When rhombohedral SnAs2Te4 (space group R-3m) is calculated with HSE06+D3, the calculated minimum direct band gap is 0.37 eV.
We ran r2SCAN on orthorhombic Ti3Ge (space group Cmcm) and found that its shear modulus G is 58.6 GPa, its modulus of elasticity in tension is 153 GPa, its transverse contraction ratio is 0.30, its ρ_calc is 5.60 g/cm^3 and its bulk modulus B is 127 GPa.
We ran r2SCAN on orthorhombic Nb2MoIr3Co6 (space group Pmmm) (-2.4% biaxial strain in the (001) plane) and found that its total magnetic moment per atom is 0.3 Bohr magnetons per atom.
We ran r2SCAN on tetragonal Ir5Ge7 (space group I4mm) and found that its photon-energy span of the hyperbolic band is 0.00 eV, its CIE 1976 a,b chroma is 4, its L* is 74.4, its CIELAB a* is -3, its CIE 1976 colour parameter b* is 3 and its lowest plasma energy ħω_p over all polarisations is 2.34 eV.
We ran r2SCAN on monoclinic IrSe2F (space group C2/m) (at 600 K) and found that its lattice contribution to the thermal conductivity parallel to a is 9.2 W m⁻¹ K⁻¹, its κ_L along b is 4.9 W m⁻¹ K⁻¹ and its c-axis lattice thermal conductivity is 7.4 W m⁻¹ K⁻¹.
We ran r2SCAN on B2 YbAg and found that its phonon free energy F_ph(50 K) is 12 meV/atom, its phonon free energy F_ph(100 K) is 2 meV/atom, its phonon free energy F_ph(200 K) is -34 meV/atom, its phonon free energy F_ph(298 K) is -81 meV/atom, its phonon free energy F_ph(600 K) is -273 meV/atom and its phonon free energy F_ph(1000 K) is -587 meV/atom.
When tetragonal ZnAuTe2 (space group I-42d) is calculated with r2SCAN+rVV10, the partial DOS of Zn 3d states at E_F per eV and Zn atom is 0.023, the partial DOS of Au 5d states at E_F per eV and Au atom is 0.50, the partial DOS of Te 5s states at E_F per eV and Te atom is 0.010 and the partial DOS of Te 5p states at E_F per eV and Te atom is 0.96.
When hexagonal CaMn6GaGe5 (space group P-6m2) is calculated with r2SCAN, the average volume of calcium atoms by Bader partitioning is 12.5 Å^3, the average volume of manganese atoms by Bader partitioning is 12.7 Å^3, the average volume of gallium atoms by Bader partitioning is 16.2 Å^3 and the average volume of germanium atoms by Bader partitioning is 19.9 Å^3.